Computed values

compound & symmetry & system & method & result \\
\hline
SnSe$_2$ & #166 & on the lattice of ZrSe2 & rVV10 & wavenumber of the lowest-lying optical phonon at the Brillouin zone centre (negative if imaginary) 96.77 cm-1 \\
Cs3BO3 & P63/m & - & r2SCAN & wavenumber of the lowest-lying optical phonon at the Brillouin zone centre (negative if imaginary) 29.71 cm-1; one-third of the trace of the high-frequency dielectric tensor 2.403; long-wavelength refractive index n$_∞$ averaged over polarisation directions 1.550 \\
MnCoS$_2$ & #115 & - & LDA & wavenumber of the lowest-lying optical phonon at the Brillouin zone centre (negative if imaginary) 255.4 cm-1 \\
Zr3Ni2Ga & P4/mmm & - & PET-OMat-S (machine-learned potential) & wavenumber of the lowest-lying optical phonon at the Brillouin zone centre (negative if imaginary) 57.62 cm-1 \\
CuIn$_3$P$_2$S$_2$ & #115 & - & r2SCAN & wavenumber of the lowest-lying optical phonon at the Brillouin zone centre (negative if imaginary) 54.47 cm-1; mean phonon thermal conductivity κ$_{ph}$ at a temperature of 300 K 8.290 W/mK; phonon thermal conductivity perpendicular to the c-axis at 300 K 8.974 W/mK; κ$_L$ along the c axis at 300 K 6.923 W/mK; isotopically pure lattice thermal conductivity κ$_{pure}$ at 300 K, averaged over x, y and z 8.320 W/mK \\
RuPd$_5$ & #189 & +3% uniaxial strain along [11-20] & r2SCAN & wavenumber of the lowest-lying optical phonon at the Brillouin zone centre (negative if imaginary) 91.36 cm-1 \\
Mg$_2$HgZnTe$_4$ & #25 & +1.6% biaxial strain in the (100) plane & r2SCAN & wavenumber of the lowest-lying optical phonon at the Brillouin zone centre (negative if imaginary) 27.49 cm-1 \\
T′-La2CuO4 & I4/mmm & +2% biaxial strain in the (110) plane & r2SCAN & wavenumber of the lowest-lying optical phonon at the Brillouin zone centre (negative if imaginary) 111.0 cm-1 \\